Simulation summary

According to r2SCAN + spin-orbit coupling, CdTe2Zn [I-42d] has an undoped electrical conductivity over relaxation time along the a axis at 900 K of 0.0021 ×10¹⁸ per Ω m s and a relaxation-time-normalized electrical conductivity of the undoped crystal parallel to the c axis at 900 K of 0.0021 ×10¹⁸ per Ω m s. According to r2SCAN + spin-orbit coupling, Bi4Te5Se [C2/m] (remark: The undoped crystal's own electrons and holes change the coefficient by 10 μV/K or more up to 10²¹ per cm³ at 300 K, up to 10²¹ at 600 K and up to 10²¹ at 900 K, and the second set's often at heavier doping and lower temperature too. Those values, of which some even have their sign reversed, hang on the overlap, and on giving electrons and holes the same relaxation time. r2SCAN can close a real gap. HSE06 gives these bands no gap) has an intrinsic electrical conductivity divided by the relaxation time at 300 K of 28 ×10¹⁸ per Ω m s, an intrinsic electrical conductivity divided by the relaxation time at 600 K of 33 ×10¹⁸ per Ω m s and an intrinsic electrical conductivity divided by the relaxation time at 900 K of 40 ×10¹⁸ per Ω m s. At the HSE06 + spin-orbit coupling level, HfN4Ti2 [Cmcm] shows an undoped electrical conductivity over relaxation time along the a axis at 300 K of 7.1 ×10¹⁸ per Ω m s, an undoped electrical conductivity over relaxation time along the a axis at 600 K of 9.5 ×10¹⁸ per Ω m s, an undoped electrical conductivity over relaxation time along the a axis at 900 K of 13 ×10¹⁸ per Ω m s, a σb/τ (undoped, 300 K) of 3.7 ×10¹⁸ per Ω m s, a σb/τ (undoped, 600 K) of 5.2 ×10¹⁸ per Ω m s and a σb/τ (undoped, 900 K) of 7.1 ×10¹⁸ per Ω m s. According to HSE06 + spin-orbit coupling, Mg3BN3 (magnesium boron nitride) [P4/mmm] has an intrinsic electrical conductivity divided by the relaxation time at 900 K of 0.0065 ×10¹⁸ per Ω m s. At the r2SCAN + spin-orbit coupling level, AgPS [Pnma] (remark: The undoped crystal's own electrons and holes change the coefficient by 10 μV/K or more up to 10¹⁹ per cm³ at 600 K and up to 10²⁰ at 900 K, and the second set's often at heavier doping and lower temperature too. Those values, of which some even have their sign reversed, hang on the gap, and on giving electrons and holes the same relaxation time. r2SCAN usually makes a gap too narrow. HSE06 gives these bands a gap of 0.89 eV) shows a relaxation-time-normalized electrical conductivity of the undoped crystal parallel to the c axis at 300 K of 0.0012 ×10¹⁸ per Ω m s, a relaxation-time-normalized electrical conductivity of the undoped crystal parallel to the c axis at 600 K of 0.087 ×10¹⁸ per Ω m s and a relaxation-time-normalized electrical conductivity of the undoped crystal parallel to the c axis at 900 K of 0.41 ×10¹⁸ per Ω m s. According to r2SCAN + spin-orbit coupling, PbSe3 [P2_1/m] (remark: The undoped crystal's own electrons and holes change the coefficient by 10 μV/K or more up to 10¹⁸ per cm³ at 300 K, up to 10¹⁹ at 600 K and up to 10²⁰ at 900 K, and the second set's often at heavier doping and lower temperature too. Those values hang on the gap, and on giving electrons and holes the same relaxation time. r2SCAN usually makes a gap too narrow. HSE06 gives these bands a gap of 0.39 eV) has an undoped electrical conductivity over relaxation time along the best-conducting direction at 300 K of 0.040 ×10¹⁸ per Ω m s, an undoped electrical conductivity over relaxation time along the best-conducting direction at 600 K of 1.3 ×10¹⁸ per Ω m s, an undoped electrical conductivity over relaxation time along the best-conducting direction at 900 K of 5.4 ×10¹⁸ per Ω m s, an undoped σ/τ along the second-best conducting axis at 300 K of 0.026 ×10¹⁸ per Ω m s, an undoped σ/τ along the second-best conducting axis at 600 K of 0.84 ×10¹⁸ per Ω m s and an undoped σ/τ along the second-best conducting axis at 900 K of 3.2 ×10¹⁸ per Ω m s. At the HSE06 + spin-orbit coupling level, Al2CO [R-3m] shows an intrinsic electrical conductivity divided by the relaxation time at 900 K of 0.00014 ×10¹⁸ per Ω m s. At the r2SCAN + spin-orbit coupling level, GeTeSe [Immm] (remark: The undoped crystal's own electrons and holes change the coefficient by 10 μV/K or more up to 10²¹ per cm³ at 300 K, up to 10²¹ at 600 K and up to 10²¹ at 900 K, and the second set's often at heavier doping and lower temperature too. Those values hang on the overlap, and on giving electrons and holes the same relaxation time. r2SCAN can close a real gap) shows an intrinsic electrical conductivity divided by the relaxation time at 300 K of 57 ×10¹⁸ per Ω m s, an intrinsic electrical conductivity divided by the relaxation time at 600 K of 61 ×10¹⁸ per Ω m s and an intrinsic electrical conductivity divided by the relaxation time at 900 K of 66 ×10¹⁸ per Ω m s.